Simulation summary

[r2SCAN] FeScSi₂ (Cmce, no. 64): magnetic moment = 0.0 μB per formula unit